{"formula": "Hf2NiCu3Al2", "sg": "P3m1", "xc": "PET-OMat-S (machine-learned potential)", "unit cell volume (8 atoms) [Å³]": 120.0}
{"formula": "Au2 In1 Mg3", "sg": "No. 123", "xc": "r²SCAN+SOC", "unit cell volume (6 atoms) [Å³]": 114.1}
{"formula": "LaMg", "sg": "Imma", "xc": "r²SCAN", "unit cell volume [Å³]": 246.6, "number of atoms in the cell": 8}
{"formula": "wolframite-type FeVO₄", "xc": "GGA-PBEsol", "unit cell volume [Å³]": 116.9, "number of atoms in the cell": 12, "volume per atom [Å³]": 9.741}
{"formula": "Rh2Co3Ru", "sg": "P-1", "xc": "r²SCAN", "remark": "doubtful", "unit cell volume [Å³]": 74.93, "number of formula units Z": 1}
{"formula": "Mn1 Nb3 O6", "sg": "No. 12", "xc": "r²SCAN+U", "unit cell volume (40 atoms) [Å³]": 472.8}
{"formula": "beta-SrSi₂", "sg": "No. 141", "xc": "vdW-DF-cx", "unit cell volume [Å³]": 271.0, "number of formula units Z": 4}
{"formula": "C1 Mn1 Pd1", "sg": "No. 160", "xc": "r²SCAN", "unit cell volume (hexagonal axes) [Å³]": 103.2, "number of atoms in the cell": 9}
{"formula": "As1 Au2 B1 Ba1", "sg": "No. 107", "xc": "r²SCAN+D3(BJ)", "unit cell volume [Å³]": 232.9, "number of atoms in the cell": 10}
{"formula": "PNO", "sg": "Cc", "xc": "r²SCAN", "unit cell volume (Z = 4) [Å³]": 150.1}
{"formula": "Pt1 Se5 Y2", "sg": "No. 11", "xc": "r²SCAN+rVV10", "unit cell volume [Å³]": 1682, "number of formula units Z": 8, "volume per atom [Å³]": 26.28}
{"formula": "In1 Pd1 Sc1", "sg": "No. 189", "xc": "r²SCAN", "unit cell volume (9 atoms) [Å³]": 173.9}
{"formula": "Fe2 Mn1 Pt1", "sg": "No. 166", "xc": "MACE-MPA-0 (machine-learned potential)", "remark": "not the ground state", "unit cell volume (hexagonal axes) [Å³]": 154.5, "number of formula units Z": 3}
{"formula": "TiAlBr2Cl4", "sg": "P-1", "xc": "r²SCAN", "unit cell volume [Å³]": 185.2, "number of formula units Z": 1}
{"formula": "Ge1 Si5", "sg": "No. 44", "xc": "PET-OMat-S (machine-learned potential)", "unit cell volume (12 atoms) [Å³]": 250.6}
{"formula": "wurtz-stannite MgCu₂SiSe₄", "xc": "r²SCAN+rVV10+SOC", "unit cell volume [Å³]": 347.1, "number of atoms in the cell": 16}